DFT results

Crystal; Symmetry; Case; Method; Remark; Result; observed
InTe; C2/m; -; r²SCAN+D3(BJ); doubtful; calculated density 5.637 g/cm^3; InTe (I4/mcm): density = 6.29 g/cm³ (298 K)
SrMg2ScAu4; No. 166; point defect Mg_Sc^{×}, relative to the pure elements, supercell of 32 atoms; HSE06; doubtful: it includes the strain energy of another functional's geometry; formation energy 0.69 eV; -
ZnGa2Al4; R-3m; -; r2SCAN; -; "electric field gradient V_zz at Zn -2.38 ×10²¹ V/m²; asymmetry parameter of the electric field gradient at Zn 0.00; unsigned quadrupole coupling constant (QCC) of Zn 7.02 MHz; highest ν_NQR(Zn) 2.11 MHz; electric field gradient V_zz at Ga -3.27 ×10²¹ V/m²; asymmetry parameter of the electric field gradient at Ga 0.00"; -
Ca2Fe3Sb(PO4)6; No. 146; -; r²SCAN+U; -; calculated E_g^dir 2.76 eV; -